Calculations on Al10Co2Y (Cmcm, #63) with r2SCAN meta-GGA yield a Drude plasma frequency of 2.64 eV, an rms band velocity at the Fermi level of 3.46 ×10⁵ m/s, a ρ_0 × λ of 27.4 ×10⁻¹⁶ Ω m², a ħω_p,min of 2.32 eV, a maximum plasma frequency of 2.84 eV and a ρλ along the most favorable axis of 22.2 ×10⁻¹⁶ Ω m².
With r2SCAN meta-GGA, we obtain for CePSe (C2/m, #12) a Fermi-level density of states of 0.16 per eV per atom.
Calculations on the Dy/AlGaSb2 (001) interface with r2SCAN with HSE06 band edges (remark: this method failed a lab check: a barrier's change between two contacts on one III–V crystal; this method failed a lab check: a barrier's change between two nitrides or other such compounds on Si or Ge; 4f levels left out) yield a Schottky barrier Φ_n of -0.01 eV and a Schottky barrier Φ_p of 0.85 eV.
Calculations on In3S8TiY3 (R-3m, #166) with r2SCAN+rVV10 yield a PDOS(E_F) of yttrium 4d orbitals per eV per atom of Y of 0.016, a PDOS(E_F) of indium 5s orbitals per eV per atom of In of 0.009, a PDOS(E_F) of indium 5p orbitals per eV per atom of In of 0.004, a PDOS(E_F) of titanium 3d orbitals per eV per atom of Ti of 0.14 and a PDOS(E_F) of sulfur 3p orbitals per eV per atom of S of 0.007.